Compound, Space group, Method, Result
ZnGaSbTe, "R3m, #160", r²SCAN+rVV10, unit-cell volume (hexagonal axes) 680.2 Å³; number of formula units Z 6
α-GeTe, -, r2SCAN meta-GGA, "unit-cell volume (hexagonal axes, Z = 3) 167.8 Å³"